{"compound": "Pd6CuAl2", "space_group": "P42/mnm", "method": "r2SCAN", "E_hull [meV atom⁻¹]": 16, "cohesion energy [eV per atom]": 4.56, "density of states at the Fermi level [per eV per atom]": 0.38, "Sommerfeld parameter γ from the bare DOS at EF [mJ/(mol K²)]": 8.10, "density [g/cm^3]": 9.86}
{"compound": "BaSrMgAg", "space_group": "F-43m", "method": "r2SCAN", "E_hull [meV atom⁻¹]": 107, "cohesion energy [eV per atom]": 2.18, "density of states at the Fermi level [per eV per atom]": 0.91, "Sommerfeld parameter γ from the bare DOS at EF [mJ/(mol K²)]": 8.60, "density [g/cm^3]": 4.18}
{"compound": "Y5Ir2Ag", "space_group": "I4/mcm", "method": "r2SCAN", "E_hull [meV atom⁻¹]": 4, "cohesion energy [eV per atom]": 5.37, "density of states at the Fermi level [per eV per atom]": 0.65, "Sommerfeld parameter γ from the bare DOS at EF [mJ/(mol K²)]": 12.24, "density [g/cm^3]": 7.78, "formation energy per atom including spin-orbit coupling [eV per atom]": -0.642}
{"compound": "Fe3Pd12Zn", "space_group": "P4/mmm", "method": "r2SCAN", "E_hull [meV atom⁻¹]": 17, "cohesion energy [eV per atom]": 4.24, "density of states at the Fermi level [per eV per atom]": 0.62, "Sommerfeld parameter γ from the bare DOS at EF [mJ/(mol K²)]": 23.4, "density [g/cm^3]": 10.87}